DFT results

When Ba2AuP (barium gold phosphide) (space group Fm-3m, no. 225) is calculated with MACE-MPA-0 (machine-learned potential), the cell volume V is 502.1 Å³ and the number of atoms in the cell is 16. When NiSi (nickel monosilicide) (space group Pmmn, no. 59) is calculated with MACE-MPA-0 (machine-learned potential) (remark: doubtful), the unit cell volume (Z = 2) is 46.13 Å³. When CdBeSSe (space group Pmn2_1, no. 31) is calculated with DFT (r2SCAN), the volume of the unit cell (Z = 2) is 167.0 Å³. We ran DFT (r2SCAN) on WNiCu2 intermetallic (space group Pmm2, no. 25) and found that its unit cell volume (80 atoms) is 989.6 Å³. When γ-CuI (space group F-43m) is calculated with PBE+D3(BJ), the cell volume V (8 atoms) is 220.8 Å³. When ZrTi5N4O6 (space group Cm) is calculated with DFT-PBE, the unit cell volume (32 atoms) is 388.8 Å³ and the volume per atom is 12.15 Å³. When BaSrZrTiO6 (space group I-4, no. 82) is calculated with DFT (r2SCAN), the unit cell volume is 267.4 Å³ and the number of atoms in the cell is 20. When moncheite (platinum ditelluride) is calculated with r2SCAN+D4, the unit-cell volume (3 atoms) is 75.45 Å³. When tetragonal zircon bismuth orthovanadate (space group I4_1/amd, no. 141) is calculated with PBE+U, the cell volume V (Z = 4) is 355.0 Å³. When Fe7O11 (iron oxide) (space group C2/c, no. 15) is calculated with r2SCAN+U, the cell volume is 727.9 Å³, the number of formula units Z is 4 and the volume per atom is 10.11 Å³. When CdTe (space group R3m) is calculated with DFT (r2SCAN), the cell volume (hexagonal axes) is 1270 Å³ and the number of formula units Z is 18. We ran DFT-PBE on InAu2BiSb2 (indium gold bismuth antimonide) (space group R3m, no. 160) and found that its unit cell volume (hexagonal axes, Z = 3) is 491.0 Å³ and its volume per atom is 27.28 Å³. We ran r2SCAN+rVV10 on TlTmTe2 (thallium thulium telluride) (space group R-3m, no. 166) and found that its cell volume (hexagonal axes, 12 atoms) is 398.8 Å³. When NbReO4Cl4 (space group Cm, no. 8) is calculated with r2SCAN+rVV10, the unit cell volume (20 atoms) is 407.2 Å³. We ran DFT (r2SCAN) on NaGaSe2O8 (space group C2/m, no. 12) and found that its conventional cell volume (24 atoms) is 311.6 Å³ and its volume per atom is 12.98 Å³. When TiPtGe (titanium platinum germanide) (space group P6_3/mmc, no. 194) is calculated with DFT-PBEsol, the unit-cell volume (Z = 2) is 90.59 Å³. We ran DFT (r2SCAN) on MnTi2O6 (space group I41/amd) and found that its volume of the unit cell is 397.1 Å³ and its number of formula units Z is 4. When PtNiGeSi (space group P2_1/m, no. 11) is calculated with DFT-PBE, the cell volume is 117.1 Å³ and the number of atoms in the cell is 8. When HfNb2Ga4 (space group Immm) is calculated with DFT (r2SCAN), the unit-cell volume is 235.3 Å³ and the number of formula units Z is 2. We ran DFT (LDA) on Zn3SeTe2 (space group Imm2, no. 44) and found that its unit cell volume (12 atoms) is 304.9 Å³. When K2Ba (space group P63/mmc) is calculated with r2SCAN+rVV10, the unit cell volume is 428.2 Å³ and the number of formula units Z is 2. When Co2Ga2Ge (cobalt gallium germanide) (space group P-3m1, no. 164) is calculated with SG4, the cell volume is 66.06 Å³ and the number of atoms in the cell is 5. We ran hybrid DFT (HSE06) on UNiC2 (uranium nickel carbide) (space group P4/nmm, no. 129) (remark: doubtful) and found that its volume of the conventional unit cell is 91.76 Å³, its number of atoms in the cell is 8 and its volume per atom is 11.47 Å³. When YCo2SiSb (space group I4mm, no. 107) is calculated with HISS (remark: doubtful), the unit cell volume (Z = 2) is 181.7 Å³ and the volume per atom is 18.17 Å³.